Task: estimate the PET-OMAD-S (machine-learned potential) result for orthorhombic SrAgZn (Imm2).
Answer: bulk modulus 42 GPa

Task: estimate the B1WC result for orthorhombic bismuth oxysulfide (Pnnm).
Answer: calculated band gap 1.60 eV

Q: What does DFT-r2SCAN give for tetragonal SrMgRhSn2 (P4/nmm)?
A: The permittivity at 633 nm (ε1) is -0.16 and the permittivity at 633 nm (ε2) is 13.

Task: estimate the DFT-r2SCAN result for triclinic InNbO3 (P-1).
Answer: energy of formation -2.30 eV per atom

Task: estimate the DFT (LDA) result for hexagonal RbAlSbH (P6_3mc).
Answer: energy of formation -0.40 eV per atom

Task: estimate the r2SCAN+rVV10 result for CaCdSn2As4 (I-4).
Answer: density 4.82 g/cm³, energy above competing phases 109 meV/atom and cohesive energy 3.19 eV/atom

Task: estimate the DFT-HSE06 result for cubic AgPd2Se4 (Fd-3m).
Answer: calculated band gap 0.00 eV

Task: estimate the DFT-HSE06 result for holes trapped by the film itself in amorphous GeO2 (mean over sites) (remark: this method missed its lab check; a learned potential made the glass).
Answer: vertical level above valence band (charge +1 to 0) 2.44 eV and vertical level below conduction band (charge +1 to 0) 2.78 eV

Q: What does DFT-r2SCAN give for monoclinic ordered Mg0.5Zn1.5Pd (C2/m)?
A: The electrons per atom (filled shells, Pd 4d) is 9.6, the band centre from the Fermi level (filled shells, Pd 4d) is -3.19 eV, the electrons per atom (filled shells, Zn 3d) is 10 and the band centre from the Fermi level (filled shells, Zn 3d) is -7.59 eV.

Q: What does DFT-PBEsol give for hexagonal Hf5AlC2 (P-6m2) (remark: doubtful)?
A: The electron-phonon coupling constant λ is 0.611.

Q: What does r2SCAN+rVV10 give for monoclinic C10H8Br2CuI2N2 (C2/c)?
A: The quadrupole coupling size (Cu) is 12.9 MHz, the highest NQR line (Cu) is 6.60 MHz, the field gradient Vzz (I) is 114 ×10²¹ V/m², the field gradient's asymmetry (I) is 0.05, the quadrupole coupling size (I) is 1892 MHz and the highest NQR line (I) is 567 MHz.

Q: What does DFT-r2SCAN give for LBO (lithium triborate)?
A: The depth of the self-trapped electron's level is 4.08 eV, the electron self-trapping energy is 1.62 eV and the self-trapping energy of an electron on a metal or metalloid is 1.62 eV.

Task: estimate the r2SCAN+rVV10 result for Cs2N2F (C2/m).
Answer: elastic constant (C46) 7.7 GPa

Q: What does DFT-r2SCAN give for ZrTiSi4 (Amm2)?
A: The resistivity times mean free path along worst axis is 57.3 ×10⁻¹⁶ Ω m².

Q: What does r2SCAN+rVV10 give for KZn(O2)Cl3 (P21/c)?
A: The other spins edge below the valence band top is 0.24 eV and the other spins edge above the conduction band bottom is 2.45 eV.

Task: estimate the r2SCAN+U result for orthorhombic Na2PbNiF8 (Cmmm).
Answer: energy above hull 68 meV/atom, density 4.61 g/cm³ and formation energy with spin-orbit coupling -2.428 eV/atom

Q: What does DFT-HSE06 give for HfScB4 (P6/mmm)?
A: The elastic constant C33 is 446.7 GPa, the elastic constant C44 is 237.0 GPa, the Poisson's ratio (Hill average) is 0.106, the longitudinal speed of sound in a polycrystal is 8.620 km/s, the transverse speed of sound in a polycrystal is 5.723 km/s and the elastic Debye temperature is 867.5 K.

Q: What does r2SCAN+U give for monoclinic Rb3PuO4 (P2/c)?
A: The sizes of spin moments (with spin-orbit coupling, Pu) is 2.59 μB and the net spin moment (with spin-orbit coupling) is 2.84 μB per formula unit.

Q: What does r2SCAN+rVV10 give for SiTe (Cmc21) (at 300 K)?
A: The lattice thermal conductivity within one 100 nm grain (a) is 8.1 W/(m K), the lattice thermal conductivity within one 100 nm grain (b) is 0.78 W/(m K) and the lattice thermal conductivity within one 100 nm grain (c) is 11 W/(m K).

Task: estimate the r2SCAN with HSE06 band edges result for a Nb_Hf center in triclinic ordered Hf0.75Zr0.25O2 (P1) (site at 0 0.5 0.44, multiplicity 1, Wyckoff letter a).
Answer: relaxation energy (hole capture at charge 0) 0.89 eV, mean phonon energy (hole capture at charge 0) 74 meV, lower bound on the Huang Rhys factor (hole capture at charge 0) 11.9, emission peak if radiative (hole capture at charge 0) 2.86 eV and emission width at 300 K (hole capture at charge 0) 0.64 eV

Task: estimate the PET-MAD-S 1.6 (machine-learned potential) result for AgGa3AsPSe2 (Pmm2) (1 + 1 superlattice).
Answer: energy of formation -0.49 eV per atom

Q: What does DFT-r2SCAN give for BaNiC (P3)?
A: The density is 4.90 g/cm³, the energy above competing phases is 99 meV/atom, the cohesive energy is 4.79 eV/atom and the states at Fermi level is 0.48 per eV per atom.

Task: estimate the r2SCAN+U result for RbKMnV2O7 (P42/mnm).
Answer: net moment 0.00 μB per atom

Q: What does r2SCAN+rVV10 give for Th3Sb2As2 (I213)?
A: The shear modulus is 50 GPa and the Young's modulus is 128 GPa.